First-principles data

## lithium aluminum chloride (LiAlCl4) in P2_1/c, electron transport
HSE06 + SOC results
S (300 K, doping 1e+18 cm⁻³): -398 μV/K
S (300 K, doping 1e+19 cm⁻³): -207 μV/K
S (300 K, doping 1e+20 cm⁻³): -67 μV/K

## β-Gd2B4O9, (100)-oriented surface, outermost layer half a plane of B, subsurface O, from the bulk band edges
HSE results
surface electron affinity: 0.07 eV

## Rb2Y2Te3S in P3m1
r2SCAN+rVV10 results
DOS effective mass m_d* of the conduction band: 1.4 m0
conduction-band effective DOS at 300 K: 4e+19 cm⁻³
ΔE to next CB: 0.21 eV
hole effective mass m_h*: 0.60 m0
hole density-of-states effective mass: 1.6 m0
effective density of states in the valence band at 300 K: 5e+19 cm⁻³

## KH3Se2O8 in P21/c, H vacancy, site 4e at 0.23 0.57 0.5, in equilibrium with the phases into which the crystal would decompose
r2SCAN with HSE06 band edges results
E_form (E_F at midgap): 0.19 eV

## FeTi3(PO4)6 in R3
r2SCAN+U results
bulk modulus B_0: 47 GPa

## YPu2F11 in Ibam
r2SCAN+U results
principal component of the electric field gradient at the yttrium site: 6.14 ×10²¹ V/m²
yttrium electric field gradient (EFG) asymmetry parameter: 0.22

## Ra6Pt2Se in C2/m
r²SCAN results
ΔH_f: -0.87 eV/atom

## Sc13Mg3 in Amm2
r²SCAN results
plasma frequency ω_p: 1.56 eV
rms electron group velocity at E_F: 1.50 ×10⁵ m/s
resistivity–mean free path product (ρλ): 33.5 ×10⁻¹⁶ Ω m²
lowest Drude plasma frequency: 1.20 eV
maximum plasma frequency: 2.02 eV
ρλ product along the best axis: 20.2 ×10⁻¹⁶ Ω m²

## MoPt2Al4 intermetallic in R-3m
optB88-vdW results
remark: doubtful: it includes the strain energy of another functional's geometry
ΔH_f: -0.73 eV/atom

## NaCl-type SrS
HSE06+D3 results
calculated min. direct gap: 3.89 eV
experiment: smallest direct gap = 4.83 eV (NaCl type, single crystal, 2 K, direct gap at X point)

## barium gold vanadium telluride (BaAuVTe3) in P2_1/m
r2SCAN+rVV10 results
V-projected spin moment magnitude from a calculation with spin-orbit coupling: 2.31 Bohr magnetons
total spin magnetic moment with spin-orbit coupling: 2.20 μB per formula unit

## Au(111) on Ta2Si(101) (CuAl2 structure)
r2SCAN+rVV10 results
work of separation W_sep: 3.23 J/m^2
W_adh (upper limit 2 × metal surface energy): 2.45 J/m^2
angle of contact: 0 degrees
interfacial separation: 1.95 Å

## Sc3Cu6Ga5 intermetallic in C2/m
r²SCAN results
average DOS within approximately ±0.4 eV of the Fermi level: 0.471 states/eV per atom

## Ti6BP2 in P-62m
MACE-MPA-0 (machine-learned potential) results
atomic volume: 13.9 Å^3/atom

## C11b Ti2Pd, ε_biax = -4.5% in the (100) plane, all other strains zero
HSE results
lowest zone-center optical phonon frequency (negative if imaginary): 182.2 cm^-1

## rhodium indium lead sulfide (Rh3InPbS2) in R-3m
r²SCAN results
mean energy of the filled lead 6s states measured from the Fermi level: -8.99 eV
number of electrons in occupied 6p states per Pb atom: 2.1
mean energy of the filled lead 6p states measured from the Fermi level: -3.60 eV
number of electrons in occupied 3p states per S atom: 4.4
mean energy of the filled sulfur 3p states measured from the Fermi level: -4.47 eV

## amorphous Si48Sr29Ta23 oxynitride with 32% N
HSE results
remark: a learned potential made the glass
calculated E_g (with band tails): 3.750 eV

## SrGe2O5 in P-1
r²SCAN results
energy separation between the two highest valence bands: 0.15 eV

## tantalum nickel germanide (TaNi15Ge4) in P4/mmm
r²SCAN results
average Bader volume per Ta atom: 12.0 Å³
average Bader volume per Ni atom: 10.8 Å³
average Bader volume per Ge atom: 12.5 Å³

## Ti3Pd in Pm-3n
r²SCAN results
CIE L*: 83
a* (CIELAB colour): -3
CIE 1976 b* coordinate: 14
C* value in CIELAB color space: 15

## CuB2O4 in I-42d
HSE results
calculated min. direct gap: 3.76 eV
experiment: optical gap = 3.8 eV (onset of charge-transfer absorption; weaker crystal-field absorption at 1.35-2.5 eV)

## NiSbF in Pmmn
r²SCAN results
magnetization M: 0.06 μB/atom

## cobalt gallium germanide (Co3Ga2Ge) in Cmmm
r²SCAN results
mean Bader effective charge Q_B of Co: -0.27 e
mean Bader effective charge Q_B of Ga: 0.37 e
mean Bader effective charge Q_B of Ge: 0.07 e

## C12H17NO4 in P-1
r2SCAN+rVV10 results
distance to the convex hull: 175 meV per atom
cohesive energy E_c: 4.67 eV/atom
ρ: 1.38 g/cm³